DFT results

orthorhombic Na2HgCl4 (Pbam), S incorporated on the Cl sublattice
functional: the study of a defect (r2SCAN+rVV10, against HSE06's band edges)
defect formation enthalpy at mid-gap EF under the growth conditions most favourable to the defect: 1.47 eV